* Ga3Al2AsSb4 (space group Imm2): r2SCAN meta-GGA volume of the unit cell 555.3 Å³, number of formula units Z 2
* CdZn3Sn2O8 (space group R-3m): GGA-PBEsol volume of the unit cell (hexagonal axes, 42 atoms) 507.3 Å³